triclinic Al7P4Sb2As [P1]; PBEsol; cell volume (14 atoms) 321.3 Å³
orthorhombic RbDyZnTe3 [Cmcm]; r2SCAN; cell volume 839.8 Å³; number of formula units Z 4